Q: What does r2SCAN give for Ge3Si3N8 (Pm)?
A: The unit cell volume is 158.9 Å³ and the number of formula units Z is 1.

Task: estimate the PBEsol result for HfV3P2 (I4mm).
Answer: cell volume V 163.8 Å³ and number of atoms in the cell 12

Q: What does LDA give for SrPbHf2O6 (P4/nbm)?
A: The conventional cell volume is 265.1 Å³ and the number of formula units Z is 2.

Task: estimate the PBEsol result for SnGe2C3 (P3m1).
Answer: unit cell volume (Z = 1) 79.74 Å³ and volume per atom 13.29 Å³